Ca4MgZn [F-43m] by r2SCAN meta-GGA → Zn local moment 0.05 μ_B
Pd2RhO6 [P42/mnm] by r2SCAN meta-GGA → E$_f$ -0.59 eV/atom